DFT results

B3PN2 in No. 63 by r2SCAN+rVV10 → unit cell volume (Z = 4) 267.9 Å³
CuCl2 in Pnnm by rev-vdW-DF2 → unit cell volume (Z = 2) 135.5 Å³
Ru2RhCoAl4 in R3m by PBEsol → unit cell volume (hexagonal axes, 24 atoms) 305.3 Å³
CsRbLi2Cd2Te4 in C222 by LDA → unit cell volume 609.0 Å³, number of atoms in the cell 20
FeHf2Si2 in No. 71 by PBEsol → unit cell volume (10 atoms) 151.4 Å³
BaTi2O5 in No. 12 by r²SCAN → unit cell volume (Z = 6) 610.6 Å³
Sr2Au2Ga in C2/c by r²SCAN → unit cell volume (20 atoms) 518.0 Å³
HgCu4P2 in No. 12 by PET-OMAD-S (machine-learned potential) → unit cell volume (14 atoms) 236.5 Å³, volume per atom 16.89 Å³